First-principles data

formula & space group & method & remark & volume of the conventional unit cell (Z = 2) [Å³] & volume per atom [Å³] \\
\hline
VSTe & P3m1 & DFT (LDA) & doubtful & 120.2 & 20.03 \\